DFT-r2SCAN gives P2Ru2Th (P4/nmm) a formation energy of -1.10 eV/atom.
GW (G0W0 from PBE) gives Al2AsP (R3m) a computed smallest direct gap of 2.953 eV.
DFT-HSE06 gives FGaHN (P3m1) a computed band gap of 5.14 eV.
r2SCAN+rVV10 gives BrClMn (Pmm2) a largest atomic moment of 4.22 μB, a magnetisation of 0.00 T and a lead of parallel spins over the best other order of -78 meV per magnetic atom.